Calculated properties

Formula, Space group, Theory, Result
Gd2Rh3Al, "R-3m, No. 166", PBEsol+DMFT, electronic specific heat coefficient Cel/T 5.874 mJ/(mol K²)
TaRu2, "I4/mmm, No. 139", PBEsol+DMFT, electronic specific heat coefficient Cel/T 7.620 mJ/(mol K²)
Ti5Cr, "Cmmm, No. 65", r2SCAN, energy above hull (E_hull) 56 meV/atom; E_coh per atom 4.43 eV atom⁻¹; N(EF) 0.84 per eV per atom; Sommerfeld constant without mass enhancement 11.94 mJ/(mol K²); ρ 4.74 g/cc
ScAg3Zn8, "P3m1, No. 156", r2SCAN, energy above hull (E_hull) 32 meV/atom; E_coh per atom 2.17 eV atom⁻¹; N(EF) 0.35 per eV per atom; Sommerfeld constant without mass enhancement 10.1 mJ/(mol K²); ρ 8.00 g/cc
Ag2Au, "Cm, No. 8", r2SCAN, energy above hull (E_hull) 20 meV/atom; E_coh per atom 3.10 eV atom⁻¹; N(EF) 0.26 per eV per atom; Sommerfeld constant without mass enhancement 1.83 mJ/(mol K²); ρ 13.13 g/cc; formation enthalpy with spin-orbit coupling -0.044 eV atom⁻¹
BaLa4Sb5, "Immm, No. 71", r²SCAN+rVV10, energy above hull (E_hull) 75 meV/atom; E_coh per atom 4.70 eV atom⁻¹; N(EF) 0.56 per eV per atom; Sommerfeld constant without mass enhancement 13.3 mJ/(mol K²); ρ 5.96 g/cc; formation enthalpy with spin-orbit coupling -1.398 eV atom⁻¹
YRuPt, "Imma, No. 74", PBEsol+DMFT, electronic specific heat coefficient Cel/T 6.198 mJ/(mol K²)
C4H8CuN2O6, P21/c, r²SCAN+rVV10, molar heat capacity at constant volume at 50 K 65 J/(mol K); molar heat capacity at constant volume at 100 K 134 J/(mol K); molar heat capacity at constant volume at 200 K 202 J/(mol K); molar heat capacity at constant volume at 298 K 244 J/(mol K); molar heat capacity at constant volume at 600 K 346 J/(mol K); molar heat capacity at constant volume at 1000 K 418 J/(mol K)
BaPd4In4, "I4/m, No. 87", r2SCAN, energy above hull (E_hull) 101 meV/atom; E_coh per atom 3.66 eV atom⁻¹; N(EF) 0.40 per eV per atom; Sommerfeld constant without mass enhancement 8.46 mJ/(mol K²); ρ 7.84 g/cc
CaY2Al2, "P4/mbm, No. 127", r2SCAN, energy above hull (E_hull) 55 meV/atom; E_coh per atom 3.83 eV atom⁻¹; N(EF) 0.60 per eV per atom; Sommerfeld constant without mass enhancement 7.15 mJ/(mol K²); ρ 3.33 g/cc
SnIrO4, "Cmmm, No. 65", r2SCAN, energy above hull (E_hull) 94 meV/atom; E_coh per atom 4.94 eV atom⁻¹; N(EF) 0.14 per eV per atom; Sommerfeld constant without mass enhancement 1.98 mJ/(mol K²); ρ 9.04 g/cc; formation enthalpy with spin-orbit coupling -1.330 eV atom⁻¹
Ta2FeCoNi4, "Cmmm, No. 65", PBEsol+DMFT, electronic specific heat coefficient Cel/T 55.320 mJ/(mol K²)